DFT results

Tl2Pt3S4 in R-3m, no. 166 | r2SCAN+rVV10 | formation energy: -0.38 eV per atom
Na3SbTe4 in I-43m | r2SCAN+rVV10 | formation energy: -0.63 eV per atom
Ag3Bi2Te3I3 in P31m, no. 157 | r2SCAN+D4 | formation energy: -0.25 eV per atom
Nb2Cu3Ag in R-3m, no. 166 | LDA | formation energy: 0.25 eV per atom
CePt4Al4 in I4/m | r²SCAN | formation energy: -1.01 eV per atom
Ti3SnC in Pm-3m, no. 221 | r²SCAN | formation energy: -0.64 eV per atom
Ti3Os in Pm-3n | r²SCAN | formation energy: -0.32 eV per atom
CuPt-ordered Ga2SbAs in R3m, no. 160 | GGA-PBE | formation energy: -0.22 eV per atom